Crystal & Symmetry & Theory & Remark & Result \\
\hline
NdCu₄Be & No. 187 & r2SCAN with the coupling to phonons & - & Sommerfeld coefficient γ (r2SCAN, SOC-corrected where applicable) 14.71 mJ/(mol K²) \\
Rh2Pd3Pt2 & P-1 & DFT (r2SCAN) & - & unscreened plasma frequency 5.23 eV; root-mean-square Fermi velocity 3.70 ×10⁵ m/s; ρ$_0$ × λ 7.77 ×10⁻¹⁶ Ω m²; lowest plasma frequency ω$_p$ 4.81 eV; ω$_p$,max 5.58 eV; ρ$_{0λ}$ along the best axis 6.95 ×10⁻¹⁶ Ω m² \\
CaRhAl5 & P4/mmm & DFT (r2SCAN) & - & wavelength at the reflectance minimum 740 nm; reflectance at the dip 56 % \\
amorphous Zn$_{0.74}$Al$_{0.18}$In$_{0.08}$O$_{1.13}$ & - & r2SCAN+rVV10 & a learned potential made the glass & mass density ρ$_m$ 5.115 g/cc; Young's modulus 97.090 GPa; average cation coordination 4.234; avg. bond length 1.964 angstrom; formation energy per atom -1.903 eV per atom \\